Task: estimate the r2SCAN meta-GGA result for a small electron polaron in clinopyroxene MgGeO3 (remark: no self-trapped carrier was found).
Answer: polaron binding energy 0.00 eV

Task: estimate the r2SCAN meta-GGA result for KBiP2S6 (P21).
Answer: modulus of rigidity (G) 9.3 GPa, E-modulus 23.3 GPa, Poisson's ratio ν 0.26, density 3.33 g/cm3, hydrostatic bulk modulus 15.3 GPa and universal elastic anisotropy index 1.1

Q: What does PBEsol+DMFT give for WC-type MoC?
A: The largest persistent d-electron local moment in the paramagnet is 0.000 Bohr magnetons, the largest instantaneous d-shell moment m_inst is 1.703 Bohr magnetons and the quasi-particle mass in units of the bare band mass is 1.061.

Q: What does r2SCAN meta-GGA give for Y2ZnGa3 (Fmmm, #69)?
A: The average Bader charge of Y is 1.60 e, the average Bader charge of Zn is -0.59 e and the average Bader charge of Ga is -0.87 e.

Task: estimate the r2SCAN meta-GGA result for Zr2VRh (P4/mmm).
Answer: σ_abs/V for a small spherical nanoparticle in water at λ = 400–700 nm 14 μm²/μm³ and σ_abs/V for a small spherical nanoparticle in water at λ = 700–1350 nm 4.6 μm²/μm³

Q: What does r2SCAN meta-GGA give for Er3Ir3Ga8 (Immm)?
A: The unscreened plasma energy of the conduction electrons is 3.02 eV, the lowest bare plasma energy over all polarisations is 2.26 eV, the energy of the lowest plasmon mode is 14.92 eV, the solar absorptance α_s (opaque) is 46 %, the T_vis of a 10 nm film is 23 % and the width of the hyperbolic region is 0.00 eV.

Q: What does r2SCAN meta-GGA give for CaRu2GeSi (I4mm, #107)?
A: The modulus of rigidity (G) is 65.0 GPa, the E-modulus is 165 GPa, the Poisson's ratio ν is 0.27, the density is 6.54 g/cm3, the hydrostatic bulk modulus is 117 GPa and the universal elastic anisotropy index is 0.29.

Task: estimate the HSE06 hybrid DFT result for a (103)-oriented Sr2Cu2ZnO2S2 surface (I4/mmm, #139) (terminated by Sr over Cu, from the bulk band edges).
Answer: E_vac − E_CBM 1.30 eV

Task: estimate the r2SCAN meta-GGA result for a (10-10)-oriented 211 MAX phase V2AlC surface.
Answer: r2SCAN energy change on adsorption of NH3 without dissociation -1.02 eV

Task: estimate the r2SCAN meta-GGA result for ZrRhGa (P-62m, #189).
Answer: modulus of rigidity (G) 56 GPa and E-modulus 150 GPa

Task: estimate the r²SCAN+rVV10 result for 1T-PtS2.
Answer: calculated smallest same-k valence-to-conduction gap with SOC 1.08 eV

Q: What does r2SCAN meta-GGA give for NaInTeS (Cc, #9)?
A: The electronic band gap at the r2SCAN level without SOC is 2.07 eV.

Q: What does r2SCAN meta-GGA give for Mg6AuGa2 (P-62m, #189)?
A: The bulk modulus K is 56 GPa.

Q: What does r²SCAN+rVV10 give for HfZrLuSiON glass (18.9 at.% Hf, 10.8 at.% Zr, 4.5 at.% Lu, 3 at.% Si, 44.6 at.% O and 18.2 at.% N) (remark: a learned potential made the glass)?
A: The Cahill–Pohl κ_min at 300 K is 0.92 W m⁻¹ K⁻¹, the Cahill-Pohl minimum thermal conductivity at high temperature is 1.0 W m⁻¹ K⁻¹, the longitudinal acoustic velocity is 4.98 km s⁻¹ and the transverse sound velocity v_t is 2.57 km s⁻¹.

Q: What does r²SCAN + spin-orbit coupling give for p-type carriers in monoclinic LaTaO4?
A: The thermoelectric power (TEP) at 300 K with doping of 1e+18 per cubic centimetre is 691 uV/K, the thermoelectric power (TEP) at 300 K with doping of 1e+19 per cubic centimetre is 494 uV/K, the thermoelectric power (TEP) at 300 K with doping of 1e+20 per cubic centimetre is 302 uV/K and the thermoelectric power (TEP) at 300 K with doping of 1e+21 per cubic centimetre is 145 uV/K.

Task: estimate the r²SCAN, from the optical spectrum result for Li2AuIn (F-43m, #216).
Answer: intraband plasma energy ħω_p 7.57 eV